According to r²SCAN, TaAg2Au8 (Immm) has a permittivity at 633 nm (ε1) of -2.3 and a permittivity at 633 nm (ε2) of 28.